orthorhombic Na₂AgSb (space group Cmcm) / r2SCAN+rVV10 shifted to the HSE06 gap / long-wavelength refractive index: 3.28 / optical dielectric constant: 10.7 / refractive index n (λ = 589 nm): 4.06 / long-wavelength birefringence: 0.763 / Δn at 589 nm: 1.819 / direct optical absorption onset E_onset at 1 μm⁻¹: 1.42 eV
cubic Y₂CuPd (space group Fm3̄m) / PET-MAD-S 1.6 (machine-learned potential) / bulk modulus B: 78 GPa
tetragonal VFePd₆ (space group P4/mmm) / r2SCAN meta-GGA / interband ε2 at 3 eV: 16 / interband ε2 at 5 eV: 5.3
NaHg7 (space group Fm-3m) / r2SCAN meta-GGA / magnetic moment per atom: 0.00 μB/atom